First-principles data

| formula | symmetry | method | remark | energy barrier for dissociating gaseous H$_2$O on the surface (r²SCAN) [eV] | r2SCAN E$_{act}$ for H$_2$O_ads dissociation [eV] | energy of the H$_2$O dissociation transition state with the r2SCAN functional [eV] | E$_{FS}$(H$_2$O dissociation, adjacent fragments, r²SCAN) [eV] |
|---|---|---|---|---|---|---|---|
| Cu$_3$Ga$_4$Se$_8$(100) surface | No. 6 | r2SCAN | on the CuSe2 side of (100), O next to Ga, H to Se | 1.14 | 1.57 | 1.14 | 0.91 |